DFT results

Within r2SCAN+rVV10, Mn3CoSb5 (P63/mmc, no. 194) is found to have a crystallographic density D_x of 7.28 g/cm3, a signed distance to the hull of all other phases (positive above) of 58 meV atom⁻¹, an E_coh of 3.41 eV per atom and a DOS at the Fermi level of 0.34 per eV per atom. ThRhP (P63/mmc, no. 194) was studied in r²SCAN, where its principal component of the electric field gradient at the phosphorus site equals -2.72 ×10²¹ V/m² and its electric field gradient asymmetry η at the phosphorus nucleus equals 0.00. V3Ni5Sb5 (C2) was studied in r²SCAN, where its conduction-band effective mass equals 2.40 m₀. Within HSE06, Sr3Ir2O9 (R-3c, no. 167) is found to have a calculated minimum direct band gap of 2.24 eV. Within r²SCAN, the (102) surface plane of YCuOTe (P4/nmm, no. 129) (outermost layer CuO, subsurface Te) is found to have an O surface-atom displacement along the outward normal, referenced to the slab center of -0.16 Å and a Cu surface-atom displacement along the outward normal, referenced to the slab center of -0.84 Å. ZnMnSi (P4/nmm, no. 129) was studied in SevenNet-0 (machine-learned potential) (remark: not the ground state), where its stiffness matrix element C44 equals 9.28 GPa, its Voigt-Reuss-Hill Poisson ratio ν_VRH equals 0.404, its aggregate compressional wave velocity V_P equals 4.535 km/s, its transverse wave speed c_T in a polycrystalline solid equals 1.819 km/s and its Debye temperature from elastic constants equals 255.4 K. Within r2SCAN with HSE06 band edges, N on Se's site in Ga5P3Se3 (Pmm2) (site 2h at 0.5 0.34 0.73) (remark: further charges may be stable) is found to have an unpaired-spin count for q = 0 of 1 and an unpaired-spin count for q = -1 of 0.00. Within r²SCAN, YZnSn2 (P4/nmm, no. 129) is found to have an unscreened free-carrier plasma energy ħω_p of 5.24 eV, a minimum unscreened ħω_p over polarizations of 3.93 eV, a position of the lowest plasmon resonance of 13.99 eV, a solar absorptance α_s (opaque) of 39 %, a T_lum (film thickness 10 nm) of 17 % and an energy width ΔE of the hyperbolic window of 0.00 eV. Within r²SCAN, Zn2SiS4 (C2) is found to have a crystallographic density D_x of 3.30 g/cm3, a signed distance to the hull of all other phases (positive above) of 53 meV atom⁻¹ and an E_coh of 3.61 eV per atom. Within r²SCAN, Sc3Rh2Si4 (C2/m) is found to have an average interband dielectric loss factor ε″ over the 800–2500 nm band of 31. Within r²SCAN, SrNi4P3 (P4/mmm, no. 123) is found to have an average QTAIM charge of Sr of 1.43 e, an average QTAIM charge of Ni of 0.16 e and an average QTAIM charge of P of -0.69 e. HfSn3O8 (P2, no. 3) was studied in r²SCAN, where its crystallographic density D_x equals 7.656 g/cm3, its mean nearest-neighbour (NN) spacing equals 2.034 Å, its lattice parameter a equals 4.799 Å, its b equals 5.730 Å, its lattice constant c equals 5.227 Å and its β angle of the conventional unit cell equals 90.76 °.